Calculated properties

Formula	Space group	System	Method	Remark	Result
Sc4CoNi2Au	R-3m	-	r2SCAN	-	sizes of spin moments (with spin-orbit coupling, Co) 1.42 μB; sizes of spin moments (with spin-orbit coupling, Ni) 0.47 μB
HfPdPtAu	#119	-	r2SCAN	-	field gradient Vzz (Hf) -6.51 ×10²¹ V/m²; field gradient's asymmetry (Hf) 0.00; quadrupole coupling size (Hf) 531 MHz; highest NQR line (Hf) 114 MHz; field gradient Vzz (Pd) 2.13 ×10²¹ V/m²; field gradient's asymmetry (Pd) 0.00
NaCaSiO3(OH)	#4	-	r2SCAN	-	hole mass (at 5° from [101]) 3.8 m_e; hole mass (at 4° from [10−1]) 6.0 m_e; hole mass (along b) 17 m_e
Li4CoHfO6	#5	-	HSE06	-	calculated least direct gap 3.19 eV; calculated band gap with spin-orbit coupling 3.11 eV
RhAsS	#29	-	r2SCAN	-	largest Pockels coefficient 0.36 pm/V; largest n3r 24.1 pm/V; largest n3r over the permittivity along the field 1.23 pm/V
CaRhGa2	#62	-	r2SCAN	-	resistivity times mean free path along worst axis 41.2 ×10⁻¹⁶ Ω m²
InGaS2	P3m1	-	rVV10	-	lowest optical phonon at the zone centre (negative if imaginary) 22.26 cm⁻¹
Ag2SnTeS2	Imm2	-	HSE06+SOC	-	undoped conductivity over relaxation time (600 K) 0.00039 ×10¹⁸ per Ω m s; undoped conductivity over relaxation time (900 K) 0.015 ×10¹⁸ per Ω m s
BaNb7O9	#123	-	r2SCAN with the coupling to phonons	-	Sommerfeld coefficient γ in r2SCAN, with any correction for spin-orbit coupling 10.58 mJ/(mol K²)
ZnGaAlO4	#91	-	r2SCAN	-	calculated band gap 3.95 eV
Ca3AsN	Pnma	-	r2SCAN	-	energy above hull 0.0 meV/atom; cohesive energy 4.08 eV/atom; density 3.26 g/cm³
RaNpO3	Imma	-	r2SCAN+U	-	calculated band gap 2.40 eV
Cu2ZnSiSe3S	Cm	(11-1) surface, ending in half a plane of Zn over S, from the bulk band edges	HSE06	-	surface ionization energy 5.74 eV
UPt2Sn	#194	+1.6% biaxial strain in the (0001) plane	BEEF-vdW	doubtful	energy relative to the unstrained cell 3.514 meV/atom; mean in-plane stress, positive in tension 1.691 GPa
TlYS2	#166	p-type carriers	HSE06+SOC	-	Seebeck coefficient at 900 K (doping 1e+18 per cm³) 514 μV/K; Seebeck coefficient at 900 K (doping 1e+19 per cm³) 319 μV/K; Seebeck coefficient at 900 K (doping 1e+20 per cm³) 144 μV/K
Gd2NF3	#72	-	r2SCAN	-	mean electron mass 0.85 m_e